Calculated properties

| compound | space group | theory | result |
|---|---|---|---|
| BiRhBr₆ | #5 | PET-MAD-S 1.6+D3(BJ) (machine-learned potential) | formation energy -0.89 eV atom⁻¹ |
| BPS₄ | #16 | r²SCAN+rVV10 | C11 101 GPa; C12 -1.0 GPa; C13 10.5 GPa; C22 101 GPa; C23 10.4 GPa; C33 14.6 GPa |